Computed values

Compound & Symmetry & Method & net magnetization [μ_B/atom] \\
\hline
ZnY$_{4}$Sb & F$\bar{4}$3m & DFT-r2SCAN & 0.2 \\